DFT results

With PET-OMat-S (machine-learned potential), we obtain for orthorhombic ordered Nb₀.₅Ta₀.₅Mo₂ [#65] (applied [100]–[001] shear of +1.5%) a lowest zone-center optical phonon frequency (negative if imaginary) of 154.0 cm⁻¹.
Calculations on rhombohedral La₂AsTe [#166] with r2SCAN yield a lowest zone-center optical phonon frequency (negative if imaginary) of 97.48 cm⁻¹, a phonon-limited in-plane resistivity ρab at room temperature of 26.32 micro-ohm cm, a phonon-induced electrical resistivity in the c direction at room temperature of 36.34 micro-ohm cm, an electron-phonon coupling strength λ of 0.270 and an average distance an electron travels between collisions at room temperature of 8.235 nm.
With HSE06, we obtain for tetragonal Rh₂CoAl₃ [#123] a lowest zone-center optical phonon frequency (negative if imaginary) of 120.9 cm⁻¹.
With PET-MAD-S 1.6+D3(BJ) (machine-learned potential), we obtain for Bi4As2S3 [P-3m1] a lowest zone-center optical phonon frequency (negative if imaginary) of 20.02 cm⁻¹.
Calculations on cubic MgZrCu₄ [#216] with HSE06 yield a lowest zone-center optical phonon frequency (negative if imaginary) of 106.5 cm⁻¹.
Calculations on hexagonal NbIrZn [#187] with GAM yield a lowest zone-center optical phonon frequency (negative if imaginary) of -27.01 cm⁻¹.
With HISS, we obtain for tetragonal YCuOTe [#129] a lowest zone-center optical phonon frequency (negative if imaginary) of 56.58 cm⁻¹.
Calculations on tetragonal SrNiSi [#129] (biaxially strained by -1% in the (001) plane) with PBEsol yield a lowest zone-center optical phonon frequency (negative if imaginary) of 87.65 cm⁻¹.
Calculations on tetragonal Ru₃Pt₂Ni [#123] ((100) plane strained biaxially by +1.5%, remaining dimensions unchanged) with r2SCAN yield a lowest zone-center optical phonon frequency (negative if imaginary) of 81.59 cm⁻¹.
With PBEsol, we obtain for rhombohedral B₅Al₂P₄As₃ [#160] a lowest zone-center optical phonon frequency (negative if imaginary) of 56.22 cm⁻¹.
Calculations on hexagonal ordered In₁.₅Al₀.₅O₃ [#187] (+0.8% uniaxial deformation along [112̄0]) with r2SCAN yield a lowest zone-center optical phonon frequency (negative if imaginary) of 83.19 cm⁻¹.
Calculations on trigonal Ag₂In₃ [#164] with HSE06 yield a lowest zone-center optical phonon frequency (negative if imaginary) of 50.44 cm⁻¹.
With PBEsol, we obtain for tetragonal ordered Sc₀.₅Ga₀.₂₅Al₀.₂₅N [#82] (+3% uniaxial deformation along [110]) a lowest zone-center optical phonon frequency (negative if imaginary) of 224.1 cm⁻¹, an average ε∞ of 6.275 and a n∞ (orientational average) of 2.505.
With r2SCAN, we obtain for tetragonal Hf₂Ti₂O [#123] a lowest zone-center optical phonon frequency (negative if imaginary) of 131.4 cm⁻¹.
Calculations on rhombohedral ordered MgIn₁.₅Ga₀.₅O₄ [#166] with r2SCAN yield a lowest zone-center optical phonon frequency (negative if imaginary) of 88.75 cm⁻¹, an average ε∞ of 3.634, a n∞ (orientational average) of 1.906 and a birefringence Δn (ne − no) of 0.002.
With r2SCAN, we obtain for Pb6S5 [C2/m] (-1% biaxial strain in the (001) plane) a lowest zone-center optical phonon frequency (negative if imaginary) of -58.31 cm⁻¹.
With PBEsol, we obtain for tetragonal Y₄Rh₄PbSi₃ [#107] a lowest zone-center optical phonon frequency (negative if imaginary) of 76.86 cm⁻¹.
Calculations on tetragonal Ti₅In [#123] with PBEsol yield a lowest zone-center optical phonon frequency (negative if imaginary) of 99.93 cm⁻¹.
Calculations on Ti2NbRhAl4 [Pmmm] with SevenNet-0 (machine-learned potential) yield a lowest zone-center optical phonon frequency (negative if imaginary) of 59.99 cm⁻¹.
With AM05, we obtain for tetragonal MgLa₂YN [#123] a lowest zone-center optical phonon frequency (negative if imaginary) of 84.26 cm⁻¹.
With PBEsol, we obtain for trigonal Al₆N₄PAs [#156] a lowest zone-center optical phonon frequency (negative if imaginary) of 36.00 cm⁻¹.
With r2SCAN, we obtain for orthorhombic Sr₂HfO₄ [#55] (biaxially strained by -3% in the (001) plane) a lowest zone-center optical phonon frequency (negative if imaginary) of 58.47 cm⁻¹.
Calculations on cubic Sc₄As₃Se [#221] with SevenNet-l3i5 (machine-learned potential) yield a lowest zone-center optical phonon frequency (negative if imaginary) of 82.22 cm⁻¹.
Calculations on MgCu2SiS4 [I-42m] (+0.75% biaxial strain in the (001) plane) with r2SCAN+D3(BJ) yield a lowest zone-center optical phonon frequency (negative if imaginary) of 87.97 cm⁻¹, an average ε∞ of 6.076, a n∞ (orientational average) of 2.465 and a birefringence Δn (ne − no) of 0.069.